DFT results

MnNi$_{2}$Zn$_{4}$ [R-3m, no. 166] by r²SCAN+rVV10 => electronic DOS in a window of about ±0.2 eV centered on the Fermi energy 0.444 states/eV per atom, degree of spin polarisation around E$_{F}$ -24.86 %, largest atomic spin magnetic moment 3.843 Bohr magnetons
Y$_{2}$Cu$_{2}$In [P4/mbm, no. 127] by r²SCAN+rVV10 => electronic DOS in a window of about ±0.2 eV centered on the Fermi energy 0.740 states/eV per atom
ZrPt$_{4}$Au$_{4}$ [I4/mmm, no. 139], +1.5% shear strain between [100] and [001] by r²SCAN => electronic DOS in a window of about ±0.2 eV centered on the Fermi energy 0.247 states/eV per atom, ΔE vs. the undeformed cell 0.775 meV per atom, tangential stress 0.973 GPa
MgTiAgIn [P4mm, no. 99] by r²SCAN => electronic DOS in a window of about ±0.2 eV centered on the Fermi energy 0.633 states/eV per atom, average electron speed at the Fermi level 3.934 10⁵ m/s, direction-averaged Drude plasma frequency 4.083 eV, ab-plane unscreened plasma frequency 3.974 eV, Drude plasma energy ħω_p along the c axis 4.294 eV, direction-averaged resistivity scaling figure of merit (ρ$_{0λ}$) 13.59 10⁻¹⁶ Ω m²
TiMoGe$_{4}$ [F222, no. 22] by PBEsol => electronic DOS in a window of about ±0.2 eV centered on the Fermi energy 0.522 states/eV per atom
Ni$_{2}$CuAl$_{2}$ [P3m1, no. 156], (11-20) face, 7.9 Å film by TM => electronic DOS in a window of about ±0.2 eV centered on the Fermi energy 0.546 states/eV per atom
Mn$_{2}$Bi [P4/nmm, no. 129] by optB88-vdW+SOC (remark: not the ground state) => electronic DOS in a window of about ±0.2 eV centered on the Fermi energy 0.805 states/eV per atom, largest atomic spin magnetic moment 3.652 Bohr magnetons, largest orbital moment magnitude on any atom 0.066 Bohr magnetons
ZrPd$_{2}$Sn [P6$_{3}$/mmc, no. 194] by GAM => electronic DOS in a window of about ±0.2 eV centered on the Fermi energy 0.695 states/eV per atom